Calculated properties

formula & space group & functional & result \\
\hline
tetragonal MoRh4Pt4 & I4/mmm, #139 & DFT (r2SCAN) & reflectance (450 nm) 74 %; reflectance (550 nm) 76 %; reflectance (633 nm) 76 %; reflectance (650 nm) 76 % \\
tetragonal Zr5CoRu4 & P4/mmm, #123 & DFT (r2SCAN) & reflectance (450 nm) 49 %; reflectance (550 nm) 49 %; reflectance (633 nm) 53 %; reflectance (650 nm) 53 % \\
monoclinic Sr5YSe6 & C2/m, #12 & r2SCAN+rVV10 & reflectance (450 nm) 15 %; reflectance (550 nm) 12 %; reflectance (633 nm) 10 %; reflectance (650 nm) 9 % \\
orthorhombic HfGaAl & Cmmm, #65 & DFT (r2SCAN) & reflectance (450 nm) 54 %; reflectance (550 nm) 54 %; reflectance (633 nm) 53 %; reflectance (650 nm) 53 % \\
rhombohedral Pt2Te2Se & R-3m, #166 & r2SCAN+rVV10 & reflectance (450 nm) 53 %; reflectance (550 nm) 61 %; reflectance (633 nm) 65 %; reflectance (650 nm) 65 % \\
Zr3TiCu2 & P4mm & DFT (r2SCAN) & reflectance (450 nm) 65 %; reflectance (550 nm) 59 %; reflectance (633 nm) 58 %; reflectance (650 nm) 59 % \\
tetragonal YAu2Ge2 & I4/mmm, #139 & DFT (r2SCAN) & reflectance (450 nm) 52 %; reflectance (550 nm) 52 %; reflectance (633 nm) 50 %; reflectance (650 nm) 50 % \\
monoclinic Ba2Pd2Zn & C2/c, #15 & DFT (r2SCAN) & reflectance (450 nm) 43 %; reflectance (550 nm) 45 %; reflectance (633 nm) 52 %; reflectance (650 nm) 53 % \\
tetragonal Ba2TaO4 & I4/mmm, #139 & DFT (r2SCAN) & reflectance (450 nm) 7 %; reflectance (550 nm) 4 % \\
cubic Pd3Cu3B & Fd-3m, #227 & DFT (r2SCAN) & reflectance (450 nm) 57 %; reflectance (550 nm) 62 %; reflectance (633 nm) 57 %; reflectance (650 nm) 57 % \\
tetragonal Y2Ni4SnGe3 & P-4m2, #115 & DFT (r2SCAN) & reflectance (450 nm) 38 %; reflectance (550 nm) 45 %; reflectance (633 nm) 49 %; reflectance (650 nm) 50 % \\
cubic CuMg3O4 & Pm-3m, #221 & DFT (r2SCAN) & reflectance (450 nm) 1 %; reflectance (550 nm) 10 %; reflectance (633 nm) 51 %; reflectance (650 nm) 56 % \\